Computed values

When Ba2TiPbO6 (P4/mmm) is calculated with MACE-MPA-0+D3(BJ) (machine-learned potential), the unit cell volume is 143.9 Å³, the number of formula units Z is 1 and the volume per atom is 14.39 Å³. We ran PET-OMat-S (machine-learned potential) on Bi1 Nb1 O6 Pb2 (P4/mmm) and found that its cell volume is 157.5 Å³ and its number of formula units Z is 1. We ran DFT (PBEsol) on In3GaAs3P (Amm2) and found that its unit-cell volume is 417.3 Å³ and its number of formula units Z is 2. When strontium digermanide (P6/mmm) is calculated with PET-OMAD-S (machine-learned potential), the conventional cell volume (3 atoms) is 74.94 Å³.